Calculations on conduction electrons in rhombohedral SnNb₂O₆ (R3) with HSE06+SOC (remark: The electrons are so heavy that they may hop rather than move in bands, which the calculation assumes) yield a Seebeck coefficient at 600 K (doping 1e+18 per cm³) of -754 μV/K, a Seebeck coefficient at 600 K (doping 1e+19 per cm³) of -555 μV/K, a Seebeck coefficient at 600 K (doping 1e+20 per cm³) of -356 μV/K and a Seebeck coefficient at 600 K (doping 1e+21 per cm³) of -145 μV/K.
With r2SCAN+rVV10 on a learned potential's paths, we obtain for Te migration by the vacancy mechanism in SnTe (Pnma) (charge: -2, path: the easiest) a migration barrier of 0.51 eV.
Calculations on orthorhombic YAgHfS₄ (Imma) (300 K) with r2SCAN yield a median free path (heat carriers) of 36 nm, a median speed (heat carriers) of 2.0 km/s and a median lifetime (heat carriers) of 18 ps.
Calculations on monoclinic Sc₆C₂O₂N (C2/m) with r2SCAN yield an interband ε2 (0.5 eV) of 12, an interband ε2 (0.75 eV) of 9.6, an interband ε2 (1 eV) of 9.9, an interband ε2 (1.25 eV) of 6.5, an interband ε2 (1.5 eV) of 6.0 and an interband ε2 (2 eV) of 6.5.
Calculations on NiCu2Sn2 (P-6m2) with HSE06 yield a volume of 16.4 Å³/atom.
Calculations on orthorhombic SrCaBiSbO₆ (P222) with r2SCAN yield a hole mass (along a) of 0.87 m_e, a hole mass (along b) of 0.96 m_e and a hole mass (along c) of 4.9 m_e.
With r2SCAN, we obtain for Ta3Fe (Pm-3n) a bulk modulus of 194 GPa.
Calculations on electrons in HfTiO4 (P21212) with r2SCAN+SOC (remark: The electrons are so heavy that they may hop rather than move in bands, which the calculation assumes) yield a Seebeck coefficient at 600 K (doping 1e+18 per cm³) of -827 μV/K, a Seebeck coefficient at 600 K (doping 1e+19 per cm³) of -629 μV/K, a Seebeck coefficient at 600 K (doping 1e+20 per cm³) of -431 μV/K and a Seebeck coefficient at 600 K (doping 1e+21 per cm³) of -238 μV/K.